Calculated properties

Q: What does LDA give for LiAgFeTe2 [#12] (remark: not the ground state)?
A: The magnetic moment is 3.13 μB per formula unit.

Task: estimate the r2SCAN+rVV10 result for K2ScUSe4 [#10].
Answer: magnetic moment 0.00 μB per formula unit

Q: What does r2SCANh give for hexagonal antiperovskite Ba3SbN [P63/mmc]?
A: The magnetic moment is 0.00 μB per formula unit.

Q: What does PBE+D3(BJ) give for SbVSe4 [#194] (remark: another spin order may be lower)?
A: The magnetic moment is 1.05 μB per formula unit.

Q: What does r2SCAN give for Ir6BeGa4Al [P4mm]?
A: The magnetic moment is 0.00 μB per formula unit.

Q: What does r2SCAN give for MgTcB4 [#47] (remark: the magnetic order is undecided)?
A: The magnetic moment is 0.47 μB per formula unit.

Task: estimate the HSE06 result for NaCu3TiSe4 [#215].
Answer: magnetic moment 0.00 μB per formula unit

Task: estimate the r2SCAN result for Co5Ge2Sb [#140].
Answer: magnetic moment 0.00 μB per formula unit

Q: What does r2SCAN give for LaPd2 [#227]?
A: The magnetic moment is 0.00 μB per formula unit.

Task: estimate the r2SCAN result for Fe3Co4Al [#123].
Answer: magnetic moment 14.95 μB per formula unit

Q: What does r2SCAN+U+rVV10 give for VSeF2 [#1] (remark: the magnetic order is undecided)?
A: The magnetic moment is 1.95 μB per formula unit.

Q: What does rVV10 give for TiCr2Te5S [Cm] (remark: another spin order may be lower)?
A: The magnetic moment is 5.11 μB per formula unit.